Calculated properties

Q: What does r2SCAN+rVV10 give for KLuZnTe3 (Cmcm)?
A: The magnetic moment per atom is 0.0 Bohr magnetons per atom.

Q: What does r2SCAN with HSE06 band edges give for V_Zn in Mg4ZnO5 (C2/m) (remark: further charges may be stable)?
A: The luminescence band width at room temperature for capture of an electron by the defect with charge -1 is 0.73 eV.

Task: estimate the PET-OMAD-S (machine-learned potential) result for La4AlPt3Ge4 (C2).
Answer: mean atomic volume 23 Å^3/atom

Q: What does DFT (PBEsol) give for a (010) slab of Ta3Ge (Cmcm)?
A: The surface energy is 1.8 J m-2.

Q: What does DFT (PBEsol) give for Ti5Al (Cmmm)?
A: The theoretical energy gap is 0.0 eV.

Q: What does hybrid DFT (HSE06) give for AgInTe2(110) (I-42d)/HgCdTe2(100) (P-4m2) [zincblende (110)], fit 2 (remark: not checked against measurements)?
A: The VBO (AgInTe2 relative to HgCdTe2) is 0.07 eV and the CBO (AgInTe2 relative to HgCdTe2) is 0.41 eV.

Task: estimate the r2SCAN+U+rVV10 result for K4CrBr6 (C2/c).
Answer: electric field gradient (EFG) Vzz at chromium nuclei -8.01 ×10²¹ V/m², quadrupole asymmetry parameter for chromium 0.09, Cr quadrupolar coupling constant CQ (absolute value) 29.0 MHz and highest pure quadrupole resonance frequency of chromium 14.5 MHz

Q: What does r2SCAN with spin–orbit coupling give for holes in MgZn2As2 (P-3m1) (remark: The undoped crystal's own electrons and holes change the coefficient by 10 μV/K or more up to 10¹⁹ per cm³ at 600 K and up to 10²⁰ at 900 K, and the second set's often at heavier doping and lower temperature too. Those values, of which some even have their sign reversed, hang on the gap, and on giving electrons and holes the same relaxation time. r2SCAN usually makes a gap too narrow. HSE06 gives these bands a gap of 0.58 eV)?
A: The maximum PF/τ at room temperature is 6.8 ×10¹⁰ W/(m K² s), the maximum PF/τ at 600 K is 24 ×10¹⁰ W/(m K² s) and the maximum PF/τ at 900 K is 46 ×10¹⁰ W/(m K² s).

Task: estimate the HSE06 with spin–orbit coupling result for holes in BaAg2GeSe2S2 (C2).
Answer: thermoelectric power at 600 K and a carrier density of 1e+18 cm⁻³ 474 μV K⁻¹, thermoelectric power at 600 K and a carrier density of 1e+19 cm⁻³ 279 μV K⁻¹ and thermoelectric power at 600 K and a carrier density of 1e+20 cm⁻³ 112 μV K⁻¹

Q: What does DFT (PBEsol) give for Li5IrO4 (C2/m)?
A: The mean atomic volume is 10 Å^3/atom.

Q: What does DFT (r2SCAN) give for a (001) slab of In (I4/mmm) (outermost layer In, subsurface In)?
A: The mean in-plane tensile surface stress is 0.3 N/m.

Task: estimate the DFT (r2SCAN) result for cooperite (PtS).
Answer: CBM effective mass 0.98 m_0

Q: What does DFT (r2SCAN) give for Ba2Rh2Pb (Immm)?
A: The average energy of a set of vacancies is 1.02 eV.

Q: What does r2SCAN+rVV10 give for Y3CoBi (P21/m)?
A: The rigidity modulus is 31.7 GPa, the modulus of elasticity in tension is 81.7 GPa, the Poisson's ratio is 0.29, the density ρ is 6.86 g/cm³, the bulk modulus is 63.6 GPa and the universal anisotropy index A^U is 0.48.

Task: estimate the r2SCAN+rVV10 result for La2SiO5(010) (P21/c) on top of IrO2(110) (P42/mnm) (remark: this method missed its lab check).
Answer: out-of-plane ε∞ of the film 3.66

Q: What does r2SCAN+rVV10 give for LiPuCl6 (P-31m)?
A: The formation energy relative to the convex hull is 101 meV/atom, the cohesive energy per atom is 3.45 eV atom⁻¹, the density ρ is 3.59 g/cm³ and the ΔEf with SOC is -1.849 eV atom⁻¹.

Task: estimate the r2SCAN+rVV10 result for CsPaS3 (Pm-3m).
Answer: theoretical min. direct gap 1.46 eV and theoretical SOC-corrected band gap 1.18 eV

Task: estimate the HSE06+D3 result for BeSiS3 (Cmc21).
Answer: mean atomic volume 17 Å^3/atom

Q: What does r2SCAN+rVV10 shifted to the HSE06 gap give for Fr2NaAs (P63/mmc)?
A: The index of refraction at 589 nm for light polarized perpendicular to the c-axis is 2.58 and the refractive index nc at 589 nm is 3.82.

Task: estimate the r2SCAN+rVV10 result for Zn2Ga(BC4N4)3(CN)4 (P3m1).
Answer: ΔHf 0.2 eV atom⁻¹

Q: What does DFT (r2SCAN) give for Ru5Rh (Amm2)?
A: The optical reflectivity R at 450 nm is 73 %, the optical reflectivity R at 550 nm is 72 %, the optical reflectivity R at 633 nm is 69 % and the optical reflectivity R at 650 nm is 69 %.

Task: estimate the DFT (r2SCAN) result for Ti3Rh on top of amorphous Al2O3 (remark: a learned potential made the glass; this method failed a lab check: effective work function on HfO₂).
Answer: effective metal work function 3.742 eV

Task: estimate the DFT (r2SCAN) result for Hf4FeZn3 (P4/mmm).
Answer: N(EF) with SOC 0.44 per eV per atom and cohesive energy with SOC 4.36 eV atom⁻¹

Q: What does DFT (r2SCAN) give for CrTiS3 (R-3)?
A: The quadrupole asymmetry parameter for sulfur is 0.07, the S quadrupolar coupling constant CQ (absolute value) is 7.69 MHz and the highest pure quadrupole resonance frequency of sulfur is 3.85 MHz.

Q: What does r2SCAN+rVV10 give for the (110) surface of Ag2HgSnS4 (I-42m) (ending in half a plane of Ag over S, from the bulk band edges)?
A: The surface electron affinity (EA) is 6.0 eV.

Task: estimate the r2SCAN+U result for beta-NaFeO2.
Answer: Na-projected mean phonon frequency 202 cm^-1, Fe-projected mean phonon frequency 273 cm^-1 and O-projected mean phonon frequency 417 cm^-1

Task: estimate the AMSET without the carriers' screening of phonons (r2SCAN's bands fitted to HSE06's, with spin-orbit coupling) result for FeSbTe (P21/c).
Answer: AMSET electron drift mobility at T = 600 K 11 cm²/Vs, maximum n-type power factor at 600 K (AMSET) 63.8 μW/(cm K²), n-type Seebeck coefficient S (10¹⁹ cm⁻³, 600 K, AMSET) -587 μV K⁻¹, maximum n-type thermoelectric figure of merit at 600 K for an assumed κL 1.69, AMSET-calculated n-type mobility at 600 K along the axis with the second-highest mobility 11 cm²/Vs and Fröhlich scattering rate for electrons in the pristine material at 600 K 66.7 per ps

Task: estimate the hybrid DFT (HSE06) result for Ga2SSe2 (I41md).
Answer: theoretical energy gap 2.8 eV

Q: What does DFT (r2SCAN) give for a (11-20) slab of Ba3W2O9 (R-3c) (outermost layer Ba3O2, subsurface O)?
A: The surface energy is 0.6 J m-2.

Task: estimate the DFT (PBEsol) result for Cs2Li4AsSb (Pmm2).
Answer: lowest optical phonon frequency at Γ (imaginary shown as negative) 30.35 cm^-1

Task: estimate the DFT (r2SCAN) result for CoNi5Pt2 (I4/mmm).
Answer: Co 3d orbital occupancy per atom 7.6, Co 3d-band center vs. EF (occupied states) -3.25 eV, Ni 3d orbital occupancy per atom 8.8, Ni 3d-band center vs. EF (occupied states) -2.17 eV, Pt 5d orbital occupancy per atom 9.0 and Pt 5d-band center vs. EF (occupied states) -3.74 eV

Task: estimate the r2SCAN+rVV10 result for RuWO5 (P-1).
Answer: density ρ 7.68 g/cm³, energy above the convex hull of competing phases 32 meV/atom, cohesive energy per atom 6.02 eV atom⁻¹ and electronic density of states at the Fermi level N(EF) 0.15 per eV per atom